DFT results

orthorhombic Sc4ZrN5 [Immm, no. 71]
functional: isotropic Eliashberg theory in r2SCAN
superconducting temperature by isotropic Eliashberg theory in r2SCAN: 0.0 K

hexagonal Zr3Rh2IrIn3 [P-6, no. 174]
functional: isotropic Eliashberg theory in r2SCAN
superconducting temperature by isotropic Eliashberg theory in r2SCAN: 2.7 K

cubic ordered Hf0.75Zr0.25N [Pm-3m, no. 221]
functional: isotropic Eliashberg theory in r2SCAN
superconducting temperature by isotropic Eliashberg theory in r2SCAN: 12.8 K